TiCo4Ga3 [I4/mmm, tetragonal] | DFT-r2SCAN | mean Bader basin volume (Ti) 9.1 Å³ | mean Bader basin volume (Co) 12.7 Å³ | mean Bader basin volume (Ga) 12.0 Å³
RbEuPS4 [P21/m, monoclinic] | r²SCAN+rVV10 | mean Bader basin volume (Rb) 27.9 Å³ | mean Bader basin volume (Eu) 19.9 Å³ | mean Bader basin volume (P) 9.9 Å³ | mean Bader basin volume (S) 30.8 Å³
TaNi2TeSe2 [P21/m, monoclinic] | r²SCAN+rVV10 | mean Bader basin volume (Ni) 12.1 Å³ | mean Bader basin volume (Ta) 13.6 Å³ | mean Bader basin volume (Te) 30.4 Å³ | mean Bader basin volume (Se) 29.0 Å³
Cs4PbU3O12 [Im-3m] | DFT-r2SCAN | mean Bader basin volume (Cs) 29.1 Å³ | mean Bader basin volume (Pb) 20.9 Å³ | mean Bader basin volume (U) 14.5 Å³ | mean Bader basin volume (O) 14.4 Å³
C26H30O10 [P-1] | r²SCAN+rVV10 | mean Bader basin volume (C) 8.5 Å³ | mean Bader basin volume (H) 6.2 Å³ | mean Bader basin volume (O) 15.2 Å³
Sr4MnN4 [Pnma, orthorhombic] | DFT-r2SCAN | mean Bader basin volume (Sr) 19.4 Å³ | mean Bader basin volume (Mn) 14.9 Å³ | mean Bader basin volume (N) 20.6 Å³
Zr2NiRu [P4/mmm, tetragonal] | DFT-r2SCAN | mean Bader basin volume (Zr) 13.8 Å³ | mean Bader basin volume (Ni) 18.1 Å³ | mean Bader basin volume (Ru) 21.8 Å³
RhPtGa [Pnma] | DFT-r2SCAN | mean Bader basin volume (Rh) 15.1 Å³ | mean Bader basin volume (Pt) 17.7 Å³ | mean Bader basin volume (Ga) 10.2 Å³
MnIr3 [Pmmm, orthorhombic] | DFT-r2SCAN | mean Bader basin volume (Mn) 9.5 Å³ | mean Bader basin volume (Ir) 15.5 Å³
MgMn3TiO8 [C2/m] | r²SCAN+U | mean Bader basin volume (Mg) 4.5 Å³ | mean Bader basin volume (Mn) 8.1 Å³ | mean Bader basin volume (Ti) 6.8 Å³ | mean Bader basin volume (O) 14.5 Å³
Y3Zn3Ge [Imm2, orthorhombic] | DFT-r2SCAN | mean Bader basin volume (Y) 18.1 Å³ | mean Bader basin volume (Zn) 25.3 Å³ | mean Bader basin volume (Ge) 26.0 Å³
Sc5MgCu4 [P4/mmm, tetragonal] | DFT-r2SCAN | mean Bader basin volume (Sc) 12.8 Å³ | mean Bader basin volume (Mg) 24.0 Å³ | mean Bader basin volume (Cu) 23.8 Å³
Lu6Co2Ga [Immm, orthorhombic] | DFT-r2SCAN | mean Bader basin volume (Lu) 19.6 Å³ | mean Bader basin volume (Co) 23.9 Å³ | mean Bader basin volume (Ga) 33.0 Å³
TaPdPt [Ama2, orthorhombic] | DFT-r2SCAN | mean Bader basin volume (Ta) 12.5 Å³ | mean Bader basin volume (Pd) 16.4 Å³ | mean Bader basin volume (Pt) 19.0 Å³
Sr4Th3UN8 [R-3m, rhombohedral] | DFT-r2SCAN | mean Bader basin volume (Sr) 18.1 Å³ | mean Bader basin volume (Th) 19.5 Å³ | mean Bader basin volume (U) 17.3 Å³ | mean Bader basin volume (N) 16.9 Å³
Rb6MnS4 [P63mc, hexagonal] | r²SCAN+rVV10 | mean Bader basin volume (Rb) 28.8 Å³ | mean Bader basin volume (Mn) 14.1 Å³ | mean Bader basin volume (S) 38.9 Å³